First-principles data

GGA-PBE predicts that CoCuAl2 (P4/mmm) has a total spin moment per formula unit of 0.48 μB.